DFT results

gold aluminum sulfide Au4AlS4 (I-42m) by r2SCAN meta-GGA -> cell volume (Z = 2) 414.9 Å³
manganese phosphorus trisulfide (MnPS3) (P21/c) by r2SCAN meta-GGA -> cell volume (Z = 4) 419.0 Å³
Np2Se3S2 (P42/mcm) by r2SCAN meta-GGA -> cell volume (14 atoms) 312.5 Å³
LaScB6H24 (R32) by r²SCANh -> cell volume (hexagonal axes) 2010 Å³, number of formula units Z 6